zinc-blende SiC, hydrogen–oxygen complex (H_i–O_C) | r2SCAN | binding energy (positive if they attract) (O_C(+2) + H_i(+1) → O_C–H_i(+3)) -0.80 eV | binding energy (positive if they attract) (O_C(+2) + H_i(-1) → O_C–H_i(+1)) 1.81 eV
Mn2Au3Al (P4mm) | PBEsol+DMFT | largest lasting moment of a d shell in the paramagnet 3.817 μB | largest instantaneous moment of a d shell 3.908 μB
Ba4O3F2 (C2/m) | r2SCAN | lowest optical phonon at the zone centre (negative if imaginary) 50.55 cm⁻¹ | mean lattice thermal conductivity at 300 K 1.584 W/(m K) | mean lattice thermal conductivity at 300 K with a single isotope of each element 1.585 W/(m K)
La2ScSb3 (C2/m) | r2SCAN+rVV10 | plasma frequency 1.67 eV | rms Fermi velocity 5.43 ×10⁵ m/s | resistivity times mean free path 96.9 ×10⁻¹⁶ Ω m² | lowest plasma frequency 1.63 eV | highest plasma frequency 1.71 eV | resistivity times mean free path along best axis 93.1 ×10⁻¹⁶ Ω m²
Ba3Au3As2 (Cmcm) | r2SCAN+rVV10 | interband ε2 (0.5 eV) 4.7 | interband ε2 (0.75 eV) 12 | interband ε2 (1 eV) 9.7 | interband ε2 (1.25 eV) 6.7 | interband ε2 (1.5 eV) 10 | interband ε2 (2 eV) 13
Sr2BiF2 (I4/mmm) | r2SCAN | interband ε2 (0.5 eV) 0.55 | interband ε2 (0.75 eV) 0.15 | interband ε2 (1 eV) 0.06 | interband ε2 (1.25 eV) 0.02 | interband ε2 (1.5 eV) 0.01 | interband ε2 (2 eV) 0.03
junction between ZnS0.25Se0.5625Te0.1875 and AlGaAs (Al content 31.25%), strained to Ge (110) | HSE06 + spin-orbit coupling (remark: this method failed a lab check: barrier for electrons) | electron barrier from the first layer into the second 0.230 eV
Cu2CdSnSe2S2 (Fmm2), cobalt substituting for tin (Co_Sn), at the allowed chemical potentials that minimize its formation energy | r2SCAN with HSE06 band edges | formation energy with Fermi level in mid gap 1.07 eV
La3FeGaS7 (P63), at 300 K | r2SCAN | frequency below which heat is carried in 100 nm grains (50%) 39 cm-1 | frequency below which heat is carried in 100 nm grains (90%) 132 cm-1
α-quartz GeO2 (P3121), -1.5% (0001) biaxial strain | PET-OMAD-S (machine-learned potential) | lowest optical phonon at the zone centre (negative if imaginary) 118.7 cm⁻¹
Ca2ZnAsP (Cmc21) | r2SCAN | elastic constant (C44) 33.6 GPa | elastic constant (C55) 44.2 GPa | elastic constant (C66) 43.3 GPa
Mn12Ge4N3 (P4/m) | r2SCAN | computed band gap 0.0 eV
Na2Sb2(C2O4)F6 (C2/c) | r2SCAN | rms displacement along one axis at 298 K (Na) 0.142 Å | rms displacement along one axis at 298 K (Sb) 0.119 Å | rms displacement along one axis at 298 K (C) 0.134 Å | rms displacement along one axis at 298 K (O) 0.160 Å | rms displacement along one axis at 298 K (F) 0.164 Å
Mo (Im-3m), -0.8% biaxial strain in the (111) plane | PBEsol | resistivity times mean free path, ρλ (in the basal plane) 5.758 10⁻¹⁶ Ω m² | resistivity times mean free path, ρλ (along c) 5.825 10⁻¹⁶ Ω m² | energy relative to the unstrained cell 2.807 meV/atom | mean in-plane stress, positive in tension -3.450 GPa
strontianite (SrCO3), copper at an interstitial site (Cu_i) | HSE06 | transition level above valence band (+2/+1) 1.00 eV | transition level below conduction band (+2/+1) 5.44 eV | transition level above valence band (+1/-1) 5.10 eV | transition level below conduction band (+1/-1) 1.35 eV
Hf5Rh4Cu (P4/mmm) | r2SCAN | states at the Fermi level 0.77 per eV per atom
La(CN2)Cl (P21/m) | r2SCAN | net magnetic moment 0.0 μB/atom
Ca2ZrCrC2N2 (P63/mmc), double counting: fixed, bands: r2scan, kelvin: 600 | r2SCAN+DMFT at 600 K with a fixed double counting | magnetic ions' share of the states at the poorer edge of the gap by DMFT, taken as 0 if there is no gap or a wide band sets it 0.00 %
Au4SiBi (Cmcm) | r2SCAN | reflectance (450 nm) 61 % | reflectance (550 nm) 64 % | reflectance (633 nm) 64 % | reflectance (650 nm) 65 %
Li2CeN2 (P-3m1) | r2SCAN | shear modulus 68.0 GPa | Young's modulus 171 GPa | Poisson ratio 0.26 | density 5.02 g/cm³ | hydrostatic bulk modulus 117 GPa | universal anisotropy index 0.70
Hf2NbSn (Cmcm), (001) surface plane | r2SCAN | work function 4.3 eV
Cs2NaYbI6 (Fm-3m) | r2SCAN (remark: doubtful) | hole mass (harmonic mean over directions) 1.018 m_e
NaYGeCl6 (P-31c) | r2SCAN+rVV10 | energy above hull 25 meV/atom | cohesive energy 3.91 eV/atom | density 2.78 g/cm³
C12H16N2O5 (P-1) | r2SCAN+rVV10 | mean Bader charge (C) 0.50 e | mean Bader charge (H) 0.19 e | mean Bader charge (O) -1.25 e | mean Bader charge (N) -1.33 e
Sr6Pd3Ag (P21/m) | r2SCAN | field gradient Vzz (Ag) -6.07 ×10²¹ V/m² | field gradient's asymmetry (Ag) 0.04
CaZn2As2 (P-3m1) | r2SCAN | mean static permittivity 19.1 | mean polar phonon 30 meV | mean phonon 19 meV
Cs2HfCl4Br2 (I4/mmm) | r2SCAN | lowest optical phonon at the zone centre (negative if imaginary) 34.62 cm⁻¹ | mean electronic relative permittivity 2.877 | long-wavelength refractive index (mean over directions) 1.696 | birefringence (extraordinary less ordinary index) 0.031
Ce2CI2 (R-3m) | HSE06 | computed band gap 0.8 eV
EuTiO3Cl (C2/m), at a temperature of 300 K | r2SCAN | median free path (heat carriers) 19 nm | median speed (heat carriers) 2.6 km/s | median lifetime (heat carriers) 7.3 ps
rutile-type ZrO2 | HSE06 | computed band gap 5.2 eV; vs observed: ZrO2 (phase not stated): band gap = 5.8 eV (indirect)
K3FeO3 (C2/m), (110) surface plane, O termination above K | r2SCAN+U | empty surface states below conduction bottom 0.46 eV | tensile surface stress averaged over directions 0.5 N/m
film of Ag(110) on CsPbCl3(110), coincidence cell 2 | r2SCAN+rVV10 with HSE06 band edges (remark: this method failed a lab check: a barrier's change between two metals on one substrate) | hole barrier 1.15 eV